First-principles data

## beta-Si3N4, magnesium atom occupying a silicon lattice site next to the oxygen interstitial (Mg_Si–O_i)
HSE results
remark: Mg_Si–O_i(+1) can rearrange into a lower defect; Mg_Si–O_i can rearrange into a lower defect; shallow levels aren't counted
most positive stable charge state: 1 e